DFT results

At the PBEsol, Reuss's bound at 300 K level, D03 TbMg3 shows a Reuss bulk modulus at 300 K by PBEsol of 39.9 GPa.